r2SCAN run on (Ga₀.₆₂₅Ag₀.₃₇₅)₂O₃ in C2/m, chemically disordered alloy (remark: The cell didn't keep the structure that is given, since its atoms lie 0.31 Å (rms) from their sites and it was strained by 4%, so its values are those of a distorted form) finished: ⟨Ga–O⟩ bond length = 1.97 angstrom, ⟨Ag–O⟩ bond length = 2.16 angstrom
r2SCAN run on SrHf₀.₃₇₅Sn₀.₆₂₅O₃ in I4/mcm, chemically disordered alloy (remark: The cell didn't keep the structure that is given, since the atoms of one kind of site moved 0.32 Å together, so its values are those of a distorted form) finished: ⟨Hf–O⟩ bond length = 2.07 angstrom, ⟨Sn–O⟩ bond length = 2.06 angstrom
r2SCAN+U run on V0.75Ir0.25O2 in Pmma, random alloy (remark: The cell didn't keep the structure that is given, since the atoms of one kind of site moved 0.10 Å together, so its values are those of a distorted form) finished: ⟨V–O⟩ bond length = 1.94 angstrom, ⟨Ir–O⟩ bond length = 1.97 angstrom